Calculated properties

Compound, Symmetry, Theory, Result
La4Sn2O, I4/mmm, r2SCAN, average La Bader charge 1.36 e; average Sn Bader charge -2.01 e; average O Bader charge -1.43 e
NaTl, P6_3/mmc, r2SCAN, average Na Bader charge 0.77 e; average Tl Bader charge -0.77 e
Hf2TiGa, P4/mmm, r2SCAN, average Hf Bader charge 0.42 e; average Ti Bader charge 0.64 e; average Ga Bader charge -1.48 e
C14H18BrF2NO3, P2_1, r²SCAN+rVV10, average C Bader charge 0.37 e; average H Bader charge 0.06 e; average O Bader charge -1.20 e; average N Bader charge -1.29 e; average Br Bader charge -0.06 e; average F Bader charge -0.68 e
Cs4Pa3US12, Im-3m, r²SCAN+rVV10, average Cs Bader charge 0.82 e; average Pa Bader charge 2.35 e; average U Bader charge 2.19 e; average S Bader charge -1.04 e
Fe2Rh, Cmmm, r2SCAN, average Fe Bader charge 0.37 e; average Rh Bader charge -0.74 e
Ta8Nb2Al, P-1, r2SCAN, average Ta Bader charge -0.03 e; average Nb Bader charge 0.15 e; average Al Bader charge -0.06 e
MnRuAs, Pnma, r2SCAN, average Mn Bader charge 0.89 e; average Ru Bader charge -0.40 e; average As Bader charge -0.49 e
Sr3InAs3, Cmce, r²SCAN+rVV10, average Sr Bader charge 1.44 e; average In Bader charge 0.54 e; average As Bader charge -1.62 e
Rb3VS4, Pnma, r²SCAN+rVV10, average Rb Bader charge 0.82 e; average V Bader charge 1.62 e; average S Bader charge -1.02 e
KLi(NH2)2, Pnma, r²SCAN+rVV10, average K Bader charge 0.83 e; average Li Bader charge 0.88 e; average N Bader charge -1.43 e; average H Bader charge 0.29 e
CaNi2Al8, Pbam, r2SCAN, average Ca Bader charge 1.27 e; average Ni Bader charge -4.03 e; average Al Bader charge 0.85 e
CaLa5In6, Cmmm, r2SCAN, average Ca Bader charge 1.32 e; average La Bader charge 1.19 e; average In Bader charge -1.21 e
Zr4Co2In3Sn2, P2/m, r2SCAN, average Zr Bader charge 1.30 e; average Co Bader charge -1.17 e; average In Bader charge -0.47 e; average Sn Bader charge -0.72 e
Zr5Sn3C, P6_3/mcm, r2SCAN, average Zr Bader charge 1.35 e; average Sn Bader charge -1.57 e; average C Bader charge -2.02 e
CeB4O6(OH)2Cl, Cc, r²SCAN+U, average Ce Bader charge 2.30 e; average H Bader charge 0.60 e; average B Bader charge 2.44 e; average O Bader charge -1.56 e; average Cl Bader charge -0.73 e
Fr2LiPS4, Fddd, r²SCAN+rVV10, average Fr Bader charge 0.84 e; average Li Bader charge 0.87 e; average P Bader charge 1.56 e; average S Bader charge -1.03 e
La6NiRhIn2, P-1, r2SCAN, average La Bader charge 1.17 e; average Ni Bader charge -1.52 e; average Rh Bader charge -1.68 e; average In Bader charge -1.90 e
CsPHS3, Cm, r²SCAN+rVV10, average Cs Bader charge 0.84 e; average P Bader charge 1.41 e; average H Bader charge 0.19 e; average S Bader charge -0.81 e
La6Ti2O5S8, P21/m, r2SCAN, average La Bader charge 2.00 e; average Ti Bader charge 2.18 e; average O Bader charge -1.28 e; average S Bader charge -1.24 e
C7H7Cl2NO2S, P-1, r²SCAN+rVV10, average C Bader charge 0.07 e; average H Bader charge 0.16 e; average O Bader charge -1.39 e; average N Bader charge -1.49 e; average S Bader charge 3.18 e; average Cl Bader charge -0.23 e
Rb3U2NpO9, P-3m1, r²SCAN+U, average Rb Bader charge 0.84 e; average U Bader charge 2.83 e; average Np Bader charge 2.72 e; average O Bader charge -1.21 e
Hf4AuC2, Cmcm, r2SCAN, average Hf Bader charge 1.67 e; average Au Bader charge -2.19 e; average C Bader charge -2.25 e
MnAuSn2, P-3m1, r2SCAN, average Mn Bader charge 0.60 e; average Au Bader charge -1.05 e; average Sn Bader charge 0.23 e
Mn3NiAl4, Pmmm, r2SCAN, average Mn Bader charge -0.74 e; average Ni Bader charge -1.56 e; average Al Bader charge 0.94 e
Gd2YMg3Rh2Pd, Amm2, r2SCAN, average Gd Bader charge 1.35 e; average Y Bader charge 1.57 e; average Mg Bader charge 1.37 e; average Rh Bader charge -2.63 e; average Pd Bader charge -3.12 e
ScMgCuAu, F-43m, r2SCAN, average Sc Bader charge 1.59 e; average Mg Bader charge 1.57 e; average Cu Bader charge -1.03 e; average Au Bader charge -2.13 e
TaNb2Te2Se4, P3m1, r²SCAN+rVV10, average Ta Bader charge 1.24 e; average Nb Bader charge 1.55 e; average Te Bader charge -0.59 e; average Se Bader charge -0.79 e
La8GeTe4S3, R-3m, r²SCAN+rVV10, average La Bader charge 1.53 e; average Ge Bader charge -1.98 e; average Te Bader charge -1.36 e; average S Bader charge -1.60 e
NbTe2, R-3m, r²SCAN+rVV10, average Nb Bader charge 1.21 e; average Te Bader charge -0.60 e
Sc6MgAl3, P21/m, r2SCAN, average Sc Bader charge 1.07 e; average Al Bader charge -2.01 e
Sc6PtZn5, Cmmm, r2SCAN, average Sc Bader charge 1.49 e; average Pt Bader charge -2.43 e; average Zn Bader charge -1.31 e